Computed values

r2SCAN+U gives F5SnW (space group C2/c) a critical temperature for antiferromagnetic order of 8.5 K, a magnetic transition temperature (MFA) of 23 K, a Curie–Weiss θ of -21 K, a magnon bandwidth of 4.2 meV, a maximum magnon velocity of 2.3 km/s and a slowest magnon speed of 0.45 km/s.
r²SCAN predicts that AsBiO3 (space group P2_1/c) has an ε_elec from r2SCAN of 5.05.
r²SCAN gives Al5Ce2Pt3 (space group Cmc2_1) (nonmagnetic calculation) a ρ_calc of 8.99 g/cm^3, a cohesive energy (E_coh) of 5.31 eV/atom and a density of states at the Fermi level of 0.706 per eV per atom.
TM predicts that HfZr2NbN4 (space group R-3m) has a calculated VBM–CBM gap of 0.00 eV.
r2SCAN with HSE06 band edges predicts that a Li_Ca center in Ca3S2Se (space group P-3m1) (Wyckoff 2d, x = 1/3, y = 2/3, z = 0.33) (remark: further charges may be stable) has a zero-phonon line for electron capture in charge state 0 of 2.48 eV.
r²SCAN gives Sr3Ga2Al3 (space group P63/mmc) an electric field gradient Vzz at Ga of -3.36 ×10²¹ V/m², an electric field gradient asymmetry η at the gallium nucleus of 0.00, a modulus of the gallium nuclear quadrupole coupling e²Qq/h of 13.9 MHz, a highest nuclear quadrupole resonance frequency of gallium of 6.96 MHz, an electric field gradient Vzz at Al of 0.70 ×10²¹ V/m² and an electric field gradient asymmetry η at the aluminum nucleus of 0.74.
r²SCAN predicts that Cu4Ga6Y (space group P-6m2) has a density of states within about 0.4 eV of the Fermi energy of 0.292 states/eV per atom.
r2SCAN+rVV10 gives Ba2BrN (space group R-3m) a shear modulus μ of 20.0 GPa, an E-modulus of 52.1 GPa, a transverse contraction ratio of 0.31, a ρ_calc of 5.32 g/cm^3, a bulk modulus of 44.4 GPa and an A^U of 1.1.